First-principles data

Al in P6̄2m was studied in r²SCAN, where its absorption cross section per particle volume (C_abs/V) for a small sphere immersed in water, 400 to 700 nm equals 1.8 μm²/μm³ and its absorption cross section per particle volume (C_abs/V) for a small sphere immersed in water, 700 to 1350 nm equals 0.45 μm²/μm³.
Within r²SCAN, SrCaAu₄Zn₂ in R3̄m is found to have an absorption cross section per particle volume (C_abs/V) for a small sphere immersed in water, 400 to 700 nm of 27 μm²/μm³ and an absorption cross section per particle volume (C_abs/V) for a small sphere immersed in water, 700 to 1350 nm of 4.5 μm²/μm³.
Within r²SCAN, Ti2Mo6Al in C2/m is found to have an absorption cross section per particle volume (C_abs/V) for a small sphere immersed in water, 400 to 700 nm of 9.6 μm²/μm³ and an absorption cross section per particle volume (C_abs/V) for a small sphere immersed in water, 700 to 1350 nm of 3.3 μm²/μm³.
Within r²SCAN, Y₂MgSe₃ in I4/mmm is found to have an absorption cross section per particle volume (C_abs/V) for a small sphere immersed in water, 400 to 700 nm of 22 μm²/μm³ and an absorption cross section per particle volume (C_abs/V) for a small sphere immersed in water, 700 to 1350 nm of 12 μm²/μm³.
Within r²SCAN, Sc3ZnO in Cmcm is found to have an absorption cross section per particle volume (C_abs/V) for a small sphere immersed in water, 400 to 700 nm of 24 μm²/μm³ and an absorption cross section per particle volume (C_abs/V) for a small sphere immersed in water, 700 to 1350 nm of 7.6 μm²/μm³.
Sc₃IrIn₂ in Cmmm was studied in r²SCAN, where its absorption cross section per particle volume (C_abs/V) for a small sphere immersed in water, 400 to 700 nm equals 14 μm²/μm³ and its absorption cross section per particle volume (C_abs/V) for a small sphere immersed in water, 700 to 1350 nm equals 5.8 μm²/μm³.
ScZrTi₂N₄ in P2/m was studied in r²SCAN, where its absorption cross section per particle volume (C_abs/V) for a small sphere immersed in water, 400 to 700 nm equals 43 μm²/μm³ and its absorption cross section per particle volume (C_abs/V) for a small sphere immersed in water, 700 to 1350 nm equals 3.2 μm²/μm³.
TiRhGa in P6̄2m was studied in r²SCAN, where its absorption cross section per particle volume (C_abs/V) for a small sphere immersed in water, 400 to 700 nm equals 11 μm²/μm³ and its absorption cross section per particle volume (C_abs/V) for a small sphere immersed in water, 700 to 1350 nm equals 3.1 μm²/μm³.
Within r²SCAN, Zn9GaAl2 in P4/mmm is found to have an absorption cross section per particle volume (C_abs/V) for a small sphere immersed in water, 400 to 700 nm of 6.5 μm²/μm³ and an absorption cross section per particle volume (C_abs/V) for a small sphere immersed in water, 700 to 1350 nm of 0.32 μm²/μm³.
Hf₃Ru₂ in P4/mmm was studied in r²SCAN, where its absorption cross section per particle volume (C_abs/V) for a small sphere immersed in water, 400 to 700 nm equals 12 μm²/μm³ and its absorption cross section per particle volume (C_abs/V) for a small sphere immersed in water, 700 to 1350 nm equals 5.0 μm²/μm³.
La3Ni3Ge in C2/m was studied in r²SCAN, where its absorption cross section per particle volume (C_abs/V) for a small sphere immersed in water, 400 to 700 nm equals 17 μm²/μm³ and its absorption cross section per particle volume (C_abs/V) for a small sphere immersed in water, 700 to 1350 nm equals 5.0 μm²/μm³.
Within r²SCAN, Y₂Cu₄InGa₃ in P4̄m2 is found to have an absorption cross section per particle volume (C_abs/V) for a small sphere immersed in water, 400 to 700 nm of 24 μm²/μm³ and an absorption cross section per particle volume (C_abs/V) for a small sphere immersed in water, 700 to 1350 nm of 4.6 μm²/μm³.
Y₅Al₃C₄ in P4/mbm was studied in r²SCAN, where its absorption cross section per particle volume (C_abs/V) for a small sphere immersed in water, 400 to 700 nm equals 14 μm²/μm³ and its absorption cross section per particle volume (C_abs/V) for a small sphere immersed in water, 700 to 1350 nm equals 5.5 μm²/μm³.
Y₄Mg₃Ni in P4/mmm was studied in r²SCAN, where its absorption cross section per particle volume (C_abs/V) for a small sphere immersed in water, 400 to 700 nm equals 22 μm²/μm³ and its absorption cross section per particle volume (C_abs/V) for a small sphere immersed in water, 700 to 1350 nm equals 7.4 μm²/μm³.
Within r²SCAN, Hf₉InSn₂ in P4/mmm is found to have an absorption cross section per particle volume (C_abs/V) for a small sphere immersed in water, 400 to 700 nm of 16 μm²/μm³ and an absorption cross section per particle volume (C_abs/V) for a small sphere immersed in water, 700 to 1350 nm of 4.1 μm²/μm³.
Within r²SCAN, V5W6Mo in Immm is found to have an absorption cross section per particle volume (C_abs/V) for a small sphere immersed in water, 400 to 700 nm of 11 μm²/μm³ and an absorption cross section per particle volume (C_abs/V) for a small sphere immersed in water, 700 to 1350 nm of 4.4 μm²/μm³.
Within r²SCAN, SrPt₃O₄ in Pm3̄n is found to have an absorption cross section per particle volume (C_abs/V) for a small sphere immersed in water, 400 to 700 nm of 18 μm²/μm³ and an absorption cross section per particle volume (C_abs/V) for a small sphere immersed in water, 700 to 1350 nm of 8.0 μm²/μm³.
BaMgPd₂Ga₂ in P3̄m1 was studied in r²SCAN, where its absorption cross section per particle volume (C_abs/V) for a small sphere immersed in water, 400 to 700 nm equals 33 μm²/μm³ and its absorption cross section per particle volume (C_abs/V) for a small sphere immersed in water, 700 to 1350 nm equals 5.0 μm²/μm³.
Within r²SCAN, Ta₆RhSn in Pm3̄ is found to have an absorption cross section per particle volume (C_abs/V) for a small sphere immersed in water, 400 to 700 nm of 12 μm²/μm³ and an absorption cross section per particle volume (C_abs/V) for a small sphere immersed in water, 700 to 1350 nm of 2.8 μm²/μm³.
Within r²SCAN, MgRh6Ir in Fm-3m is found to have an absorption cross section per particle volume (C_abs/V) for a small sphere immersed in water, 400 to 700 nm of 9.0 μm²/μm³ and an absorption cross section per particle volume (C_abs/V) for a small sphere immersed in water, 700 to 1350 nm of 1.6 μm²/μm³.
Sc₂Cu₂Bi in P4/mbm was studied in r²SCAN, where its absorption cross section per particle volume (C_abs/V) for a small sphere immersed in water, 400 to 700 nm equals 13 μm²/μm³ and its absorption cross section per particle volume (C_abs/V) for a small sphere immersed in water, 700 to 1350 nm equals 4.9 μm²/μm³.
Zr4Mo3 in P6/mmm was studied in r²SCAN, where its absorption cross section per particle volume (C_abs/V) for a small sphere immersed in water, 400 to 700 nm equals 10 μm²/μm³ and its absorption cross section per particle volume (C_abs/V) for a small sphere immersed in water, 700 to 1350 nm equals 2.8 μm²/μm³.
Within r2SCAN+rVV10, BaSrPt in C2/m is found to have an absorption cross section per particle volume (C_abs/V) for a small sphere immersed in water, 400 to 700 nm of 32 μm²/μm³ and an absorption cross section per particle volume (C_abs/V) for a small sphere immersed in water, 700 to 1350 nm of 10 μm²/μm³.
Within r²SCAN, Ag₅SbS₆ in C2/m is found to have an absorption cross section per particle volume (C_abs/V) for a small sphere immersed in water, 400 to 700 nm of 15 μm²/μm³ and an absorption cross section per particle volume (C_abs/V) for a small sphere immersed in water, 700 to 1350 nm of 13 μm²/μm³.